Simulation summary

When ordered CrSe0.5Te0.5 [P-3m1] is calculated with PW91, the volume of the conventional unit cell (8 atoms) is 173.9 Å³ and the volume per atom is 21.73 Å³.
We ran DFT (r2SCAN) on MnSc7V8O32 [P1] and found that its volume of the conventional unit cell is 500.2 Å³, its number of atoms in the cell is 48 and its volume per atom is 10.42 Å³.
We ran DFT (r2SCAN) on RbRhSe2 [R3m] and found that its volume of the conventional unit cell (hexagonal axes) is 290.6 Å³, its number of formula units Z is 3 and its volume per atom is 24.21 Å³.
When CaMg5Se6 [C2/m] is calculated with vdW-DF-C09, the volume of the conventional unit cell (Z = 2) is 514.4 Å³.
When La7Sc8ThO24 [Pm] is calculated with DFT (r2SCAN), the volume of the conventional unit cell (40 atoms) is 533.6 Å³.
We ran DFT (r2SCAN) on Sr2MgO2F2 [I4/mmm] and found that its volume of the conventional unit cell (14 atoms) is 192.5 Å³.
We ran DFT (PBEsol) on Na2TlPO4 [Imm2] and found that its volume of the conventional unit cell (Z = 2) is 237.5 Å³.
We ran DFT (PBEsol) on Y2Ta2Rh3 [R-3m] and found that its volume of the conventional unit cell (hexagonal axes, 21 atoms) is 424.3 Å³.
When ordered BaS0.5Te0.5 [R3m] is calculated with DFT (r2SCAN), the volume of the conventional unit cell (hexagonal axes, 12 atoms) is 458.6 Å³.
When PbSnBi2 [R3m] is calculated with PBE+D3(BJ), the volume of the conventional unit cell (hexagonal axes, Z = 3) is 396.6 Å³.
We ran hybrid DFT (HSE06) on CuGePS [R3m] and found that its volume of the conventional unit cell (hexagonal axes) is 227.0 Å³ and its number of formula units Z is 3.
When BaAlGaTe4 [P-42m] is calculated with DFT (PBEsol), the volume of the conventional unit cell is 472.7 Å³ and the number of formula units Z is 2.
When Ce4Se3O4 [Amm2] is calculated with MACE-MPA-0 (machine-learned potential), the volume of the conventional unit cell (22 atoms) is 425.8 Å³.
We ran DFT (r2SCAN) on Nb2AuC [P63/mmc] and found that its volume of the conventional unit cell (Z = 2) is 119.8 Å³.
When Pb5CdS6 [C2/m] is calculated with PET-OMAD-S (machine-learned potential), the volume of the conventional unit cell is 593.2 Å³ and the number of formula units Z is 2.
We ran DFT (PBEsol) on VN [Fm-3m] and found that its volume of the conventional unit cell is 67.56 Å³ and its number of atoms in the cell is 8.